DFT results

| Compound | Space group | Theory | Result |
|---|---|---|---|
| Hf3Ti2C2N3 | Imm2, orthorhombic | PET-OMat-S (machine-learned potential) | volume of the conventional unit cell (Z = 2) 224.6 Å³ |
| FrNa2AsS4 | I-42m, tetragonal | r2SCAN | volume of the unit cell (16 atoms) 466.9 Å³ |
| Ge2Se | Cmmm, orthorhombic | HSE06 | volume of the unit cell 637.2 Å³; number of formula units Z 8 |
| CoRh2Zn | P4/mmm, tetragonal | r2SCAN | cell volume 105.4 Å³; number of formula units Z 2; volume per atom 13.18 Å³ |
| Cd3SnSe4 | I-42m | PBEsol | unit cell volume 483.9 Å³; number of atoms in the cell 16 |
| Dy2O2(CO3) | Cmcm, orthorhombic | r2SCAN | unit cell volume 385.3 Å³; number of atoms in the cell 32; volume per atom 12.04 Å³ |
| Ni2TaCo6Al3 | Pmm2 | EAM (force field) | volume of the unit cell 153.6 Å³; number of atoms in the cell 12; volume per atom 12.80 Å³ |
| B2 TiPt | Pm-3m | BLYP | unit cell volume (2 atoms) 33.52 Å³; volume per atom 16.76 Å³ |
| PrAu2In4 | Pnma, orthorhombic | r2SCAN | cell volume (Z = 4) 649.6 Å³ |
| BaPt2BAs | I4mm, tetragonal | PBEsol | unit-cell volume 194.8 Å³; number of formula units Z 2 |
| HfAu3 | Pmmn, orthorhombic | PBE0 | unit cell volume 144.0 Å³; number of atoms in the cell 8 |
| In3AlSn4 | Cmmm, orthorhombic | r2SCAN | unit cell volume 413.5 Å³; number of formula units Z 2 |
| Hf2Rh4Pd2B | I4/mmm, tetragonal | r2SCAN | unit cell volume 259.4 Å³; number of formula units Z 2 |
| Sc2GeTe | P63/mmc, hexagonal | PBEsol | cell volume (8 atoms) 179.4 Å³; volume per atom 22.43 Å³ |
| Zr2TiC3 | I4/mmm, tetragonal | LDA | unit cell volume (Z = 2) 139.2 Å³ |
| Ho2IrPt | P4/mmm, tetragonal | PBEsol | cell volume 78.16 Å³; number of atoms in the cell 4 |
| NiSi | P63/mmc, hexagonal | MS2 | cell volume V (4 atoms) 49.63 Å³; volume per atom 12.41 Å³ |
| AgZr2 | I4/mmm, tetragonal | MACE-MPA-0 (machine-learned potential) | volume of the unit cell 128.9 Å³; number of formula units Z 2 |
| B2 RhAl | Pm-3m, cubic | PBE | cell volume (2 atoms) 27.04 Å³ |
| Tl3Cd2Cl7 | I4/mmm, tetragonal | HISS+SOC | unit cell volume (Z = 2) 700.9 Å³; volume per atom 29.20 Å³ |
| Ca2Cu4GeSb3 | P-4m2, tetragonal | r2SCAN | unit cell volume 203.2 Å³; number of atoms in the cell 10; volume per atom 20.32 Å³ |
| HfS3 | P21/m, monoclinic | CHGNet 0.3.0+D3(BJ) (machine-learned potential) | volume of the unit cell 155.8 Å³; number of atoms in the cell 8; volume per atom 19.48 Å³ |
| BAlN2 | P-4m2 | PBE | unit cell volume 32.77 Å³; number of atoms in the cell 4 |
| wurtzite GaP | - | PET-OMat-S (machine-learned potential) | unit cell volume 83.61 Å³; number of atoms in the cell 4 |